compound	space group	case	functional	result
LaY2Ni2	C2/c, no. 15	-	DFT (r2SCAN)	electrons per atom (filled shells, Ni 3d) 8.9; band centre from the Fermi level (filled shells, Ni 3d) -2.02 eV
SrNi2Si2	I4/mmm, no. 139	-	PET-OMat-S (machine-learned potential)	bulk modulus 82 GPa
NaTlPdF6	P42nm, no. 102	-	DFT (r2SCAN)	energy above hull 19 meV/atom; cohesive energy 3.43 eV/atom; density 5.61 g/cm³; formation energy with spin-orbit coupling -2.022 eV/atom
CaLu2O4	Fd-3m, no. 227	evaluated at temperature T = 300 K	DFT (r2SCAN)	median free path (heat carriers) 170 nm; median speed (heat carriers) 2.7 km/s; median lifetime (heat carriers) 57 ps
Al4N3P	Pm, no. 6	-	DFT-PBEsol	bulk modulus 153 GPa
La2HfCo	Pnma	-	DFT (r2SCAN)	quadrupole coupling size (Hf) 1565 MHz; highest NQR line (Hf) 333 MHz; field gradient Vzz (Co) -8.33 ×10²¹ V/m²; field gradient's asymmetry (Co) 0.33; quadrupole coupling size (Co) 84.6 MHz; highest NQR line (Co) 17.9 MHz
orthorhombic inverse perovskite Ca3SiO	Pnma, no. 62	(100) slab	DFT (r2SCAN)	surface energy 0.8 J/m2
SrAg2As2	P4/nmm, no. 129	-	DFT (r2SCAN)	states at the Fermi level per eV per atom of its element (Sr 4d) 0.17; states at the Fermi level per eV per atom of its element (Ag 4d) 0.13; states at the Fermi level per eV per atom of its element (As 4s) 0.027; states at the Fermi level per eV per atom of its element (As 4p) 0.58